| crystal | symmetry | system | functional | remark | result |
|---|---|---|---|---|---|
| NbMg₃O₅ | I4mm | - | DFT-r2SCAN | - | energy of formation -2.69 eV per atom |
| V₂Sc₂MgO₈ | C2 | - | r2SCAN+U | - | other spins edge below the valence band top 1.89 eV; other spins edge above the conduction band bottom 0.75 eV |
| ordered NbAs₀.₅P₀.₅ | Imm2 | - | DFT-r2SCAN | - | theoretical band gap 0.00 eV |
| MoTa₄C₄(101) | I4/m | Ta termination above C and Ta | DFT-r2SCAN | - | tensile surface stress averaged over directions 0.9 N/m |
| In₉Ni₄Y₁₁ | Cmmm | - | DFT-r2SCAN | - | bulk modulus 70 GPa |
| Zr3TiTa16N24 | C2/m | (11-4) surface | DFT-r2SCAN | - | surface energy 1.94 J/m² |
| ordered Cs₁.₅Rb₀.₅IrClBr₅ | Pmm2 | at 2 GPa | DFT (LDA) | doubtful: the smearing may have much effect on the result | net moment 0.00 μB per atom |
| VRh4Pt2 | C2/m | - | DFT-r2SCAN | - | mean Bader basin volume (V) 8.9 Å³; mean Bader basin volume (Rh) 14.1 Å³; mean Bader basin volume (Pt) 16.4 Å³ |
| ordered ZnTe₀.₅Se₀.₅ | P4̄m2 | F on the Te site | r2SCAN+rVV10 with HSE06 band edges | - | zero phonon line (electron capture at charge 0) 1.18 eV; mean phonon energy (electron capture at charge 0) 13 meV; classical barrier to nonradiative capture (electron capture at charge 0) 0.00 eV |
| Mg4Au2In | R-3m | - | DFT-r2SCAN | - | wavelength (dip in reflectance) 690 nm; reflectance (dip in reflectance) 70 % |
| MgInF5 | C2/c | - | DFT-r2SCAN | - | Frohlich binding (hole) 589 meV; Frohlich binding (electron) 207 meV |
| VBrCl | P3m1 | - | DFT (LDA) | not the ground state | mean electron mass 1.00 electron masses |
| NpInK₂Cl₆ | C2/m | - | r2SCAN+rVV10 | - | sizes of spin moments (with spin-orbit coupling, Np) 3.55 μB; net spin moment (with spin-orbit coupling) 3.88 μB per formula unit |
| C8H12Cu2O8P2 | P21/c | (001) surface, ending in H (out of H2P) over H (out of HO), HO, half a plane of C, O (out of HO), HP (out of H2P) and CH, from the bulk band edges | DFT-HSE06 | - | surface ionization energy 7.19 eV |
| Zr₄GaS₈ | R3̄m | - | r2SCAN+rVV10 | - | field gradient Vzz (Ga) -0.23 ×10²¹ V/m²; field gradient's asymmetry (Ga) 0.00; quadrupole coupling size (Ga) 0.932 MHz; highest NQR line (Ga) 0.466 MHz |
| C15 Cr₂Nb | Fd3̄m | -2.4% uniaxial strain along [110] | DFT-PBEsol | - | lowest optical phonon at the zone centre (negative if imaginary) 193.7 cm⁻¹ |
| Bi₂In₃La(001) | C2/c | 9.2 Å film | PET-OMat-S (machine-learned potential) | - | surface energy 0.26 J/m² |
| AsSe₂ | C2 | at 300 K | r2SCAN+rVV10 | - | median free path (heat carriers) 10 nm; median speed (heat carriers) 1.4 km/s; median lifetime (heat carriers) 6.8 ps |
| BaF₂(111)/SiS₂(100) heterostructure | - | - | r2SCAN+rVV10 with HSE06 band edges | - | valence offset (film less substrate) -2.43 eV; conduction offset (film less substrate) 2.53 eV |
| Bi(011̄2) on top of Mg₃P₂O₈(011) | - | - | r2SCAN+rVV10 | this method failed a lab check: work of separation | work of separation 0.216 J/m² |
| Rh₂YSi₄ | Pnma | - | DFT-r2SCAN | - | interband ε2 (3 eV) 18; interband ε2 (5 eV) 10 |
| Ga₄Mg₂La | Immm | - | DFT-r2SCAN | - | mean interband ε2 from 800 to 2500 nm 25 |
| non-crystalline Si₄₃C₃₆H₂₁ (at.%, 2.448 g/cm3) | - | - | r2SCAN+rVV10 | a learned potential made the glass | electronic dielectric constant 6.88; static dielectric constant 11.3 |
| SnV2O6 | C2/m | - | r2SCAN+U | - | energy of formation -2.25 eV per atom |